First-principles data

When LiSn₂I₅ (space group C2, monoclinic) (-1% uniaxial strain along [100]) is calculated with r2SCAN, the longest distance from I to its first shell of neighbours is 3.459 Å and the mean transverse strain is 0.262 %.